DFT results

We ran DFT-PBEsol on Al$_{2}$AsP (space group No. 156) and found that its unit-cell volume is 86.37 Å³ and its number of atoms in the cell is 4.
When H$_{5}$KNaRh (space group No. 8) is calculated with DFT (r2SCAN), the unit-cell volume (32 atoms) is 425.9 Å³.
We ran DFT (r2SCAN) on Sb$_{3}$Zr$_{5}$ (space group No. 193) and found that its unit-cell volume (16 atoms) is 361.3 Å³ and its volume per atom is 22.58 Å³.
We ran DFT (r2SCAN) on Ta5Cr4Rh (space group P4/mmm) and found that its unit-cell volume is 149.8 Å³ and its number of formula units Z is 1.
We ran DFT (r2SCAN) on Ba$_{3}$Li$_{2}$Pb$_{5}$ (space group No. 127) and found that its unit-cell volume (Z = 2) is 647.8 Å³ and its volume per atom is 32.39 Å³.
When LaMg$_{4}$Pd (space group No. 63) is calculated with DFT (r2SCAN), the unit-cell volume is 575.5 Å³, the number of formula units Z is 4 and the volume per atom is 23.98 Å³.
When CsTi3Bi5 (space group P6/mmm) is calculated with rev-vdW-DF2, the unit-cell volume is 273.5 Å³ and the number of atoms in the cell is 9.
We ran PET-OMAD-S (machine-learned potential) on C$_{2}$In$_{4}$SeTe (space group No. 160) and found that its unit-cell volume (hexagonal axes) is 1109 Å³ and its number of atoms in the cell is 48.
We ran r2SCAN+rVV10 on GeTe$_{4}$Zr (space group No. 36) and found that its unit-cell volume is 719.0 Å³ and its number of atoms in the cell is 24.
When GeSi$_{3}$Sn$_{4}$ (space group No. 156) is calculated with GFN1-xTB (tight binding), the unit-cell volume (8 atoms) is 220.2 Å³.
When GaInPd$_{4}$ (space group No. 187) is calculated with DFT (LDA), the unit-cell volume is 89.66 Å³ and the number of formula units Z is 1.
We ran HISS on InNi$_{3}$Sn$_{2}$ (space group No. 65) and found that its unit-cell volume is 199.9 Å³ and its number of atoms in the cell is 12.
When F$_{6}$NiTi (space group No. 148) is calculated with r2SCAN+U+rVV10, the unit-cell volume (hexagonal axes, 24 atoms) is 286.8 Å³.
We ran DFT-PBEsol on Heusler Co$_{2}$FeIn and found that its unit-cell volume is 202.8 Å³ and its number of atoms in the cell is 16.
When LaPtPb2Si (space group I4mm) is calculated with DFT (r2SCAN), the unit-cell volume (10 atoms) is 247.6 Å³ and the volume per atom is 24.76 Å³.
When CuS$_{3}$Sr$_{2}$ (space group No. 71) is calculated with DFT (r2SCAN), the unit-cell volume is 283.6 Å³ and the number of atoms in the cell is 12.